DFT results

| Formula | Space group | Functional | Remark | Result |
|---|---|---|---|---|
| monoclinic BaZnMnF7 | P2_1/c | r2SCAN+U | - | shear modulus 27.2 GPa; Young's modulus 71.2 GPa; Poisson ratio 0.31; density 4.89 g/cm³; hydrostatic bulk modulus 61.6 GPa; universal anisotropy index 0.54 |
| YH2 (110)/GaSb (110) | - | r2SCAN+rVV10 with HSE06 band edges | this method failed a lab check: a barrier's change between two metals on one substrate | electron barrier 0.519 eV; hole barrier 0.0950 eV |
| orthorhombic Pr3Ni4Ge4 | Immm | r2SCAN | - | unscreened plasma energy of free electrons 3.70 eV; least unscreened plasma energy over polarisations 2.80 eV; lowest plasmon 14.78 eV; plasmonic quality −ε1/ε2 at 633 nm 0.26; sunlight absorbed by an opaque piece 41 %; daylight through a 10 nm film 36 % |
| NbMnCo2 | P4/mmm | r2SCAN | - | site moments (Nb) -0.19 μB; site moments (Mn) 3.53 μB; site moments (Co) 1.45 μB |